Simulation summary

Cs2Ge2Se5 (010) (#15), Se-terminated, with 2 Se beneath; r2SCAN+rVV10; surface energy: 0.20 J/m2
Zr6Co2N (10-3) (#14), NM calculation; r2SCAN meta-GGA; surface energy: 1.91 J/m2
Ca2Pd3Ge (11-23) (#166); r2SCAN meta-GGA; surface energy: 1.05 J/m2
Y2Ni2Au (001) (#65), terminated by half a plane of Y, with Ni2Au beneath; r2SCAN meta-GGA; surface energy: 1.52 J/m2
Dy2O2S (P-3m1), (11-20) surface, 3.8 Å film; MACE-MPA-0 (machine-learned potential); surface energy: 1.07 J/m2
CuGeAsTe (10-14) (#160); r2SCAN+rVV10; surface energy: 0.60 J/m2
NbRu2Al (110) (#123), 6.5-Å-thick slab; r2SCAN meta-GGA; surface energy: 2.49 J/m2
Sr7Ga16PoTe16Se16 (101) (#3); r2SCAN meta-GGA; surface energy: 0.22 J/m2